DFT results

[SevenNet-0 (machine-learned potential)] In5P2BiSb2 in R3m: heat of formation = -0.08 eV atom⁻¹
[PET-OMat-S (machine-learned potential)] HfZr₂VN₄ in I4/mmm, No. 139 (remark: not the ground state): heat of formation = -1.58 eV atom⁻¹